{"compound": "Cu2 La3 Ni4", "space_group": "C2/m", "method": "r2SCAN meta-GGA", "resistivity times mean free path along worst axis [×10⁻¹⁶ Ω m²]": 23.6}
{"compound": "Mg2Pd9Ag", "space_group": "P4/mmm", "method": "r2SCAN meta-GGA", "resistivity times mean free path along worst axis [×10⁻¹⁶ Ω m²]": 10.7}
{"compound": "ThRuH3", "space_group": "Cmcm", "method": "r2SCAN meta-GGA", "resistivity times mean free path along worst axis [×10⁻¹⁶ Ω m²]": 489}
{"compound": "O3 Tl2", "space_group": "R-3c", "method": "r2SCAN meta-GGA", "resistivity times mean free path along worst axis [×10⁻¹⁶ Ω m²]": 491}
{"compound": "La5Ni2Zn", "space_group": "I4/mcm", "method": "r2SCAN meta-GGA", "resistivity times mean free path along worst axis [×10⁻¹⁶ Ω m²]": 26.8, "spin polarisation of current [%]": -9}
{"compound": "Cu3 Sc1 Zn2", "space_group": "P6_3/mmc", "method": "r2SCAN meta-GGA", "resistivity times mean free path along worst axis [×10⁻¹⁶ Ω m²]": 10.1}
{"compound": "Al6 Hf1 Zr1", "space_group": "I4mm", "method": "r2SCAN meta-GGA", "resistivity times mean free path along worst axis [×10⁻¹⁶ Ω m²]": 29.7}
{"compound": "Ag2 In1 La2", "space_group": "P4/mbm", "method": "r2SCAN meta-GGA", "resistivity times mean free path along worst axis [×10⁻¹⁶ Ω m²]": 22.3}
{"compound": "La1 Ni3 Zn9", "space_group": "C2/m", "method": "r2SCAN meta-GGA", "resistivity times mean free path along worst axis [×10⁻¹⁶ Ω m²]": 17.0}
{"compound": "Ta1 W4", "space_group": "I4/m", "method": "r2SCAN meta-GGA", "resistivity times mean free path along worst axis [×10⁻¹⁶ Ω m²]": 10.7}
{"compound": "Ir2 Sc1", "space_group": "P6_3/mmc", "method": "r2SCAN meta-GGA", "resistivity times mean free path along worst axis [×10⁻¹⁶ Ω m²]": 52.2}
{"compound": "Fe6 P4 Sc1", "space_group": "P-6m2", "method": "r2SCAN meta-GGA", "resistivity times mean free path along worst axis [×10⁻¹⁶ Ω m²]": 46.9}
{"compound": "Al3 Au1 Hf3 Ir2", "space_group": "P-62m", "method": "r2SCAN meta-GGA", "resistivity times mean free path along worst axis [×10⁻¹⁶ Ω m²]": 658}
{"compound": "Ag3 Ba2 In1", "space_group": "Cm", "method": "r2SCAN meta-GGA", "resistivity times mean free path along worst axis [×10⁻¹⁶ Ω m²]": 51.1}
{"compound": "SrCoSn2", "space_group": "Cmcm", "method": "r2SCAN meta-GGA", "resistivity times mean free path along worst axis [×10⁻¹⁶ Ω m²]": 71.4}
{"compound": "In1 Rh1 Zr6", "space_group": "R-3", "method": "r2SCAN meta-GGA", "resistivity times mean free path along worst axis [×10⁻¹⁶ Ω m²]": 17.2}